* Ga2Al3 in R-3m: r²SCAN bandwidth of hyperbolic dispersion 0.00 eV, average interband dielectric loss factor ε″ over the 800–2500 nm band 68
* BaSrPt2As2 in P-3m1: r²SCAN+rVV10 bandwidth of hyperbolic dispersion 0.54 eV, average interband dielectric loss factor ε″ over the 800–2500 nm band 11
* Mg5Pd3 in #189: r²SCAN bandwidth of hyperbolic dispersion 0.00 eV, average interband dielectric loss factor ε″ over the 800–2500 nm band 26
* In4Ga5Sn in P4/nmm: r²SCAN bandwidth of hyperbolic dispersion 0.00 eV, average interband dielectric loss factor ε″ over the 800–2500 nm band 92
* ZnGa2 in I4/mmm: r²SCAN bandwidth of hyperbolic dispersion 0.00 eV, average interband dielectric loss factor ε″ over the 800–2500 nm band 58
* Mg11Sr in #141: r²SCAN bandwidth of hyperbolic dispersion 0.00 eV, average interband dielectric loss factor ε″ over the 800–2500 nm band 85
* GaIr2Li4Si in #115: r²SCAN bandwidth of hyperbolic dispersion 0.00 eV, average interband dielectric loss factor ε″ over the 800–2500 nm band 31
* V3Mo2Rh in P4/mmm: r²SCAN bandwidth of hyperbolic dispersion 0.00 eV, average interband dielectric loss factor ε″ over the 800–2500 nm band 82